First-principles data

Q: What does GGA-PBEsol give for MnCuSrSe3 (P2_1/m)?
A: The minimum atomic pair distance r_min is 2.405 Å.

Q: What does r2SCAN meta-GGA give for AgAs2 (P2_1/c)?
A: The minimum atomic pair distance r_min is 2.441 Å.